Computed values

| Formula | Space group | Theory | Result |
|---|---|---|---|
| monoclinic Ag6TeS2 | C2/m | r²SCAN+rVV10 | shortest Ag–S bond length 2.46 angstrom; shortest Ag–Te bond length 2.69 angstrom |
| tetragonal intermetallic TiNbMoCu5 | P4/mmm | HSE06 hybrid DFT | DOS within ~0.2 eV of EF 0.563 states/eV per atom |
| interface between PtGe2 and Ge(100) | - | r2SCAN meta-GGA | interface energy per unit area 0.911 J/m^2 |
| tetragonal Ir2BaAsP | I4mm | r2SCAN meta-GGA | σ_abs/V for a small spherical nanoparticle in water at λ = 400–700 nm 15 μm²/μm³; σ_abs/V for a small spherical nanoparticle in water at λ = 700–1350 nm 8.6 μm²/μm³ |